Calculations on Mg on Hf's site next to Y on Zr's site in HfZrO4 in Pc (an ordered alloy) with HSE06 (remark: the host may rearrange around Mg_Hf–Y_Zr(0); the host may rearrange around Mg_Hf(+1); a lower state of Mg_Hf(+1) may be missing) yield a binding energy (positive if they attract) (Mg_Hf(+1) + Y_Zr(-1) → Mg_Hf–Y_Zr(0)) of 0.74 eV.
With HSE06, we obtain for S on N's site next to Sc on Al's site in wurtzite AlN in P63mc a binding energy (positive if they attract) (S_N(+1) + Sc_Al(0) → S_N–Sc_Al(+1)) of 0.02 eV and a binding energy (positive if they attract) (S_N(0) + Sc_Al(0) → S_N–Sc_Al(0)) of 0.43 eV.
Calculations on N on O's site next to interstitial Li in monoclinic HfO2 in P21/c with r2SCAN yield a binding energy (positive if they attract) (N_O(+2) + Li_i(+1) → N_O–Li_i(+3)) of -0.45 eV, a binding energy (positive if they attract) (N_O(+1) + Li_i(+1) → N_O–Li_i(+2)) of -0.10 eV and a binding energy (positive if they attract) (N_O(-1) + Li_i(+1) → N_O–Li_i(0)) of 0.35 eV.
Calculations on gallium on the silicon site complexed with vanadium on the silicon site in 4H-carborundum with HSE06 yield a binding energy (positive if they attract) (Ga_Si(-1) + V_Si(+1) → Ga_Si–V_Si(0)) of 0.63 eV, a binding energy (positive if they attract) (Ga_Si(-1) + V_Si(0) → Ga_Si–V_Si(-1)) of 0.14 eV and a binding energy (positive if they attract) (Ga_Si(-1) + V_Si(-1) → Ga_Si–V_Si(-2)) of -0.48 eV.
Calculations on the vacancy-hydrogen pair (Va_In–H_i) in c-indium sesquioxide with HSE06 (remark: the host may rearrange around v_In–H_i(+1)) yield a binding energy (positive if they attract) (Fermi level at mid-gap) of 1.30 eV.
With HSE06, we obtain for Mg on B's site next to a vacancy of B in h-BN in P63/mmc (remark: Mg_B–v_B(+1) can rearrange into a lower defect; Mg_B–v_B can rearrange into a lower defect; v_B can rearrange into a lower defect) a binding energy (positive if they attract) (Fermi level at the valence band's top) of 3.28 eV.
With HSE06, we obtain for the carbon-titanium pair (C_Al–Ti_Al) in α-aluminium oxide (remark: C_Al–Ti_Al(-1) has rearranged away from the named sites) a binding energy (positive if they attract) (C_Al(-1) + Ti_Al(0) → C_Al–Ti_Al(-1)) of 1.25 eV.
With r2SCAN, we obtain for Li on Ga's site next to Li on Ga's site in beta-Ga2O3 in C2/m (remark: the host may rearrange around Li_Ga–Li_Ga(+1)) a binding energy (positive if they attract) (Li_Ga(0) + Li_Ga(+1) → Li_Ga–Li_Ga(+1)) of 1.22 eV.
With r2SCAN, we obtain for the gold-tellurium pair (Au_Si–Te_Si) in diamond cubic elemental silicon a binding energy (positive if they attract) (Au_Si(-1) + Te_Si(+2) → Au_Si–Te_Si(+1)) of 1.53 eV, a binding energy (positive if they attract) (Au_Si(-1) + Te_Si(+1) → Au_Si–Te_Si(0)) of 1.64 eV and a binding energy (positive if they attract) (Au_Si(-1) + Te_Si(0) → Au_Si–Te_Si(-1)) of 1.61 eV.
Calculations on the fluorine-nitrogen pair (F_O–N_O) in cubic scandium(III) oxide in Ia-3 with HSE06 yield a binding energy (positive if they attract) (Fermi level at mid-gap) of 0.34 eV, a binding energy (positive if they attract) (Fermi level at the conduction band's bottom) of -0.21 eV and a binding energy (positive if they attract) (between neutral defects) of 3.43 eV.
With PBE0, we obtain for the vacancy-hydrogen pair (Va_Si–H_i) in alpha-quartz silicon dioxide in P3_221 a binding energy (positive if they attract) (v_Si(0) + H_i(+1) → v_Si–H_i(+1)) of 1.84 eV and a binding energy (positive if they attract) (v_Si(-1) + H_i(+1) → v_Si–H_i(0)) of 3.83 eV.
Calculations on Ga on Zn's site next to a vacancy of In in InGaZnO4 in P2/m (an ordered alloy) with HSE06 (remark: the host may rearrange around Ga_Zn–v_In(+1); Ga_Zn–v_In can rearrange into a lower defect; the host may rearrange around v_In(0)) yield a binding energy (positive if they attract) (Ga_Zn(+1) + v_In(0) → Ga_Zn–v_In(+1)) of 0.01 eV.
With HSE06, we obtain for the silicon-vacancy pair (Si_La–Va_La) in A-lanthanum(III) oxide (remark: Si_La–v_La can rearrange into a lower defect) a binding energy (positive if they attract) (Si_La(+1) + v_La(-3) → Si_La–v_La(-2)) of 0.71 eV.
With HSE06, we obtain for the aluminum–vacancy pair (Al_Ge–Va_Ge) in diamond-cubic germanium in Fd-3m a binding energy (positive if they attract) (Al_Ge(-1) + v_Ge(-2) → Al_Ge–v_Ge(-3)) of 0.68 eV.
With HSE06, we obtain for the oxygen-silicon pair (O_P–Si_Ga) in zinc-blende gallium(III) phosphide in F-43m a binding energy (positive if they attract) (O_P(+1) + Si_Ga(+1) → O_P–Si_Ga(+2)) of -0.03 eV and a binding energy (positive if they attract) (O_P(-1) + Si_Ga(+1) → O_P–Si_Ga(0)) of 1.00 eV.
With HSE06, we obtain for Al on Zr's site next to Ga on Zr's site in monoclinic ZrO2 in P21/c (remark: the host may rearrange around Al_Zr–Ga_Zr(+2); the host may rearrange around Al_Zr(+1); the host may rearrange around Ga_Zr(+2)) a binding energy (positive if they attract) (Fermi level at the host's own trapped hole's level) of 1.56 eV.
Calculations on the lithium-tin pair (Li_Ga–Sn_Ga) in wurtzite gallium(III) nitride with HSE06 yield a binding energy (positive if they attract) (Fermi level at the valence band's top) of 0.27 eV, a binding energy (positive if they attract) (Fermi level at mid-gap) of 1.00 eV, a binding energy (positive if they attract) (Fermi level at the conduction band's bottom) of 1.00 eV and a binding energy (positive if they attract) (between neutral defects) of 3.25 eV.
With r2SCAN, we obtain for the aluminum-niobium pair (Al_Ti–Nb_Ti) in anatase titania in I4_1/amd (remark: the host may rearrange around Al_Ti–Nb_Ti(+2); the host may rearrange around Al_Ti(+1)) a binding energy (positive if they attract) (Al_Ti(+1) + Nb_Ti(+1) → Al_Ti–Nb_Ti(+2)) of 0.03 eV.